First-principles data

Ba-Pd-Ga compound Ba3Pd4Ga4 in I-43m by r²SCAN -> quadrupole coupling size (Pd) 42.2 MHz, highest NQR line (Pd) 12.7 MHz, field gradient Vzz (Ga) -9.00 ×10²¹ V/m², field gradient's asymmetry (Ga) 0.00, quadrupole coupling size (Ga) 37.2 MHz, highest NQR line (Ga) 18.6 MHz
V-Ni-Rh compound V4NiRh4 in I4/mmm by r²SCAN -> quadrupole coupling size (Ni) 1.67 MHz, highest NQR line (Ni) 0.835 MHz, field gradient Vzz (Rh) -3.53 ×10²¹ V/m², field gradient's asymmetry (Rh) 0.28
Zr-Pd-Zn compound Zr2Pd3Zn2 in C2/m by r²SCAN -> quadrupole coupling size (Zn) 11.5 MHz, highest NQR line (Zn) 3.44 MHz
C6H4N10S2Zn in C2/c by r2SCAN+rVV10 -> quadrupole coupling size (S) 33.5 MHz, highest NQR line (S) 16.8 MHz